{"formula": "ZnCr2Se4", "sg": "Fd-3m", "xc": "GGA-PBE", "unit-cell volume (56 atoms) [Å³]": 1187}
{"formula": "W2Si3C5", "sg": "Imm2", "xc": "LDA", "unit-cell volume (20 atoms) [Å³]": 225.0, "volume per atom [Å³]": 11.25}
{"formula": "wurtzite-stannite Cu2HgSiSe4", "xc": "r²SCAN", "unit-cell volume (Z = 2) [Å³]": 360.5}
{"formula": "ordered CdTe0.5S0.5", "sg": "P-4m2", "xc": "AM05", "unit-cell volume [Å³]": 116.7, "number of atoms in the cell": 4}